{"formula": "IKO", "sg": "Cmcm, No. 63", "xc": "r2SCAN+rVV10", "magnetic moment per atom [μB/atom]": 0.00}
{"formula": "GeMn2Ni3", "sg": "I4/mmm, No. 139", "xc": "DFT-PBE", "magnetic moment per atom [μB/atom]": 0.64}
{"formula": "Ac2PI", "sg": "R-3m", "xc": "DFT (LDA)", "magnetic moment per atom [μB/atom]": 0.00}
{"formula": "RbAuCl4 (rubidium tetrachloroaurate(III))", "sg": "C2/c, No. 15", "xc": "DFT-PBE", "magnetic moment per atom [μB/atom]": 0.00}
{"formula": "F6SnTl2", "sg": "Fm-3m, No. 225", "xc": "DFT (r2SCAN)", "magnetic moment per atom [μB/atom]": 0.00}
{"formula": "BaCd2", "sg": "Imma, No. 74", "xc": "DFT (r2SCAN)", "magnetic moment per atom [μB/atom]": 0.00}
{"formula": "AuScY", "sg": "Pnma, No. 62", "xc": "DFT (r2SCAN)", "magnetic moment per atom [μB/atom]": 0.00}
{"formula": "AuNa4PbSb", "sg": "R3m, No. 160", "xc": "DFT (r2SCAN)", "magnetic moment per atom [μB/atom]": 0.00}
{"formula": "spinel Cr2CuSe4", "case": "+1.6% uniaxial deformation along [001]", "xc": "DFT-PBE", "magnetic moment per atom [μB/atom]": 0.74, "observed": "unstrained Cr2CuSe4 (normal spinel, Fd-3m): saturation moment per atom = 0.706 μB"}
{"formula": "AcO4RbSn", "sg": "I4mm, No. 107", "xc": "r2SCANh", "magnetic moment per atom [μB/atom]": 0.00}
{"formula": "UO2(OH)2·H2O", "sg": "Cm, No. 8", "xc": "r2SCAN+rVV10", "magnetic moment per atom [μB/atom]": 0.00}
{"formula": "MnO16TeTi6", "sg": "Fmmm, No. 69", "xc": "r2SCAN+U", "remark": "the magnetic order is undecided", "magnetic moment per atom [μB/atom]": 0.00}